First-principles data

r2SCAN, against HSE06's band edges gives the H interstitial (H_{i}) in vacancy-ordered double perovskite cesium hexaiodoplatinate(IV) a donor CTL below the CB minimum of 0.74 eV, an acceptor energy level EA measured from the top of the valence band of 0.62 eV, a deepest defect level measured from the nearest band edge of 0.62 eV and a formation energy of H_i⁺ at the VBM of 0.81 eV.